Simulation summary

Q: What does r2SCAN+rVV10 give for ordered Mg0.5Cd0.5I2 (10-16) (P-3m1, no. 164)?
A: The surface energy per unit area is 0.21 J/m^2.